Computed values

[r2SCAN+rVV10] WSe2 [P-6m2]: heat capacity C_v at 50 K = 16.5 J/(mol K), heat capacity C_v at 100 K = 42.0 J/(mol K), heat capacity C_v at 200 K = 63.3 J/(mol K), heat capacity C_v at 298 K = 69.3 J/(mol K), heat capacity C_v at 600 K = 73.5 J/(mol K), heat capacity C_v at 1000 K = 74.4 J/(mol K) [measured: WSe2 (P63/mmc): heat capacity = 72.6 J/(mol K) (298.15 K)]
[r2SCAN+U] MgCoCr4O8 [F-43m]: heat capacity C_v at 50 K = 15 J/(mol K), heat capacity C_v at 100 K = 67 J/(mol K), heat capacity C_v at 200 K = 181 J/(mol K), heat capacity C_v at 298 K = 249 J/(mol K), heat capacity C_v at 600 K = 319 J/(mol K), heat capacity C_v at 1000 K = 337 J/(mol K)
[DFT (r2SCAN)] Pt2GaCrO8 [Cmmm]: heat capacity C_v at 50 K = 20 J/(mol K), heat capacity C_v at 100 K = 72 J/(mol K), heat capacity C_v at 200 K = 160 J/(mol K), heat capacity C_v at 298 K = 212 J/(mol K), heat capacity C_v at 600 K = 271 J/(mol K), heat capacity C_v at 1000 K = 289 J/(mol K)
[DFT (r2SCAN)] Ba3Nb2O2(PO4)4 [P-1]: heat capacity C_v at 50 K = 108 J/(mol K), heat capacity C_v at 100 K = 227 J/(mol K), heat capacity C_v at 200 K = 373 J/(mol K), heat capacity C_v at 298 K = 462 J/(mol K), heat capacity C_v at 600 K = 591 J/(mol K), heat capacity C_v at 1000 K = 640 J/(mol K)
[DFT (r2SCAN)] SrAlIO6 [P-31c]: heat capacity C_v at 50 K = 22.5 J/(mol K), heat capacity C_v at 100 K = 58.5 J/(mol K), heat capacity C_v at 200 K = 118.8 J/(mol K), heat capacity C_v at 298 K = 158.4 J/(mol K), heat capacity C_v at 600 K = 203.4 J/(mol K), heat capacity C_v at 1000 K = 216.0 J/(mol K)
[DFT (r2SCAN)] ScHf5N6 [C2/m]: heat capacity C_v at 50 K = 44 J/(mol K), heat capacity C_v at 100 K = 107 J/(mol K), heat capacity C_v at 200 K = 190 J/(mol K), heat capacity C_v at 298 K = 236 J/(mol K), heat capacity C_v at 600 K = 281 J/(mol K), heat capacity C_v at 1000 K = 293 J/(mol K)
[r2SCAN+U] NiIn2SnO6 [R3]: heat capacity C_v at 50 K = 26 J/(mol K), heat capacity C_v at 100 K = 77 J/(mol K), heat capacity C_v at 200 K = 155 J/(mol K), heat capacity C_v at 298 K = 195 J/(mol K), heat capacity C_v at 600 K = 233 J/(mol K), heat capacity C_v at 1000 K = 243 J/(mol K)
[DFT (r2SCAN)] InAlWO6 [P-31c]: heat capacity C_v at 50 K = 19.8 J/(mol K), heat capacity C_v at 100 K = 55.8 J/(mol K), heat capacity C_v at 200 K = 119.7 J/(mol K), heat capacity C_v at 298 K = 160.2 J/(mol K), heat capacity C_v at 600 K = 203.4 J/(mol K), heat capacity C_v at 1000 K = 216.9 J/(mol K)